Calculated properties

| Compound | Symmetry | Case | Theory | Result |
|---|---|---|---|---|
| K4Fe2O5 | P21/c | at 300 K | r2SCAN+U | lattice heat conductivity 1.9 W/m-K; lattice thermal conductivity without isotope scattering 1.9 W/m-K; lattice thermal conductivity at a grain size of 100 nm 1.6 W/m-K; phonon thermal diffusivity Dph 0.91 mm²/s; constant-volume heat capacity 2.11 MJ/(m³ K); heat-capacity-weighted mean anharmonic linewidth relative to frequency (%) 3.4 |
| LaIrO3 | Pnma | at 300 K | DFT-r2SCAN | lattice heat conductivity 6.6 W/m-K; lattice thermal conductivity without isotope scattering 6.7 W/m-K; lattice thermal conductivity at a grain size of 100 nm 4.7 W/m-K; phonon thermal diffusivity Dph 2.5 mm²/s; constant-volume heat capacity 2.64 MJ/(m³ K); heat-capacity-weighted mean anharmonic linewidth relative to frequency (%) 2.3 |
| GaSnAsO6 | P-31c | at 300 K | DFT-r2SCAN | κL,a 23 W/m-K; lattice contribution to the b-axis thermal conductivity 23 W/m-K; κL along c 23 W/m-K |
| InSnMoO6 | P42nm | at 300 K | r2SCAN+U | lattice heat conductivity 17 W/m-K; lattice thermal conductivity without isotope scattering 17 W/m-K; lattice thermal conductivity at a grain size of 100 nm 9.4 W/m-K; phonon thermal diffusivity Dph 6.4 mm²/s; constant-volume heat capacity 2.60 MJ/(m³ K); heat-capacity-weighted mean anharmonic linewidth relative to frequency (%) 1.4 |